Calculated properties

RbNa2VS4 (I-42m) / r2SCAN+rVV10 / hole effective mass in the ab plane 2.2 m₀ / hole mass parallel to the c-axis 1.5 m₀
SrMg2As2(0001) with an Au(111) overlayer / r2SCAN+rVV10 (remark: this method failed a lab check: work of separation) / interfacial work of separation 1.37 J m-2
glassy (La2O3)0.293(TiO2)0.571(Ta2O5)0.136 / DFT (r2SCAN) (remark: a learned potential made the glass) / static relative permittivity 22.482
Bi2CuS3 (P-1) / r2SCAN+rVV10 / hole mass mh at 15 degrees from [11−1] 0.47 m₀ / effective mass of holes at 21° to the bc-plane normal 0.94 m₀ / hole mass mh at 12 degrees from [011] 1.4 m₀
rhombohedral intermetallic CoNi3Cu (R3m, No. 160) / DFT (r2SCAN) / C11 383 GPa / C12 146 GPa / C13 112 GPa / C33 386 GPa / C44 72.1 GPa / C14 -38.1 GPa
monoclinic intermetallic Co4Ni4Ir (C2/m, No. 12) / DFT (r2SCAN) / volume per atom 11.1 Å3/atom
rhombohedral FeScF6 (iron scandium fluoride) (R-3, No. 148) / r2SCAN+U / C15 -2.2 GPa
sulvanite Cu3VS4 (P-43m), holes / HSE06+SOC / thermopower S with 1e+18 carriers/cm³ at 900 K 739 μV K⁻¹ / thermopower S with 1e+19 carriers/cm³ at 900 K 540 μV K⁻¹ / thermopower S with 1e+20 carriers/cm³ at 900 K 344 μV K⁻¹ / thermopower S with 1e+21 carriers/cm³ at 900 K 157 μV K⁻¹
rhombohedral Na3NiMn3S8 (sodium nickel manganese sulfide) (R-3m, No. 166) / DFT (r2SCAN) / partial DOS of Ni 3d states at EF per eV and Ni atom 0.34 / partial DOS of Mn 3d states at EF per eV and Mn atom 0.60 / partial DOS of S 3p states at EF per eV and S atom 0.40
hexagonal intermetallic ZrTa2 (P6_3/mmc, No. 194), hafnium on the tantalum site (6-fold site), substitution level 1/24 / r2SCAN+D3(BJ) / N(E) within ~0.4 eV of EF 1.452 states/eV per atom
ScZrBi (I4/mmm) / DFT (r2SCAN) / DOS(EF) (with SOC) 1.07 per eV per atom
monoclinic RbGaSe2 (rubidium gallium selenide) (C2/c, No. 15), arsenic on the selenium site / r2SCAN, against HSE06's band edges / donor CTL below the CB minimum 2.47 eV / acceptor transition level relative to the valence band maximum 1.45 eV / depth ΔE of the deepest defect level from the closer of Ec and Ev 1.39 eV / classical capture barrier 0.47 eV
orthorhombic Li2ZrGeN2O2 (Pmm2, No. 25) / DFT (LDA) (remark: doubtful) / ε∞ (isotropic average) 6.676 / direction-averaged n(0) 2.584
Ba2Ca2As2O (I4/mmm) / derived from diffusion Monte Carlo on cohesion (with LDA's fixed nodes) and from the RPA on formation and cohesion (on r2SCAN's orbitals) / amount by which the random phase approximation underestimates the cohesive energy 0.19 eV atom⁻¹
monoclinic HfO2 (P21/c), Na on Hf's site / hybrid DFT (HSE06) / ε(+/0) − Ev 0.62 eV / Ec − ε(+/0) 5.10 eV / ε(0/-) − Ev 1.45 eV / Ec − ε(0/-) 4.27 eV / ε(-/3-) − Ev 1.57 eV / Ec − ε(-/3-) 4.15 eV
KCuZrSe3 (Cmcm), F on Se's site, site 8f at 0 0.38 0.55 / r2SCAN with HSE06 band edges (remark: further charges may be stable) / number of unpaired electrons per defect of charge +1 0.00 / number of unpaired electrons per defect of charge 0 1
trigonal Tm2O2S (P-3m1, No. 164) / DFT (r2SCAN) / electron band mass 0.67 m₀
orthorhombic RbAg2CuBr4 (rubidium silver copper bromide) (Pmn2_1, No. 31) / r2SCAN+rVV10 / heat of formation -0.75 eV atom⁻¹
rhombohedral NaRhTe2 (sodium rhodium telluride) (R-3m, No. 166) / DFT (LDA) (remark: doubtful: the gap is so narrow that the bands may be inverted) / electron band mass 0.37 m₀
(NH4)2SO3·H2O (P21/c) / r2SCAN+rVV10 / mean atoms-in-molecules (AIM) charge on N -1.24 e / mean atoms-in-molecules (AIM) charge on H 0.53 e / mean atoms-in-molecules (AIM) charge on S 2.59 e / mean atoms-in-molecules (AIM) charge on O -1.36 e
triclinic KSnSe2S (P-1, No. 2) / DFT-PBEsol / heat of formation -0.64 eV atom⁻¹
monoclinic Fr2Pu2O7 (francium plutonium oxide) (C2/m, No. 12) / hybrid DFT (HSE06) / calculated Eg^dir 2.32 eV
tetragonal La2FeCoSi2 (lanthanum iron cobalt silicide) (P-4m2, No. 115) / r2SCAN+SOC / MAE 0.19 meV per magnetic atom
trigonal In5AlP4Sb2 (P3m1, No. 156), +1.5% [1-100] uniaxial strain / DFT (r2SCAN) / unit-cell parameter a 4.313 angstrom / c-axis length 21.03 angstrom / D_calc 4.797 g/cm^3 / nearest-neighbor distance averaged over all atoms 2.572 angstrom / shortest Al–neighbor distance in the first coordination shell 2.362 angstrom / longest Al–X distance (X = first-shell neighbor) 2.577 angstrom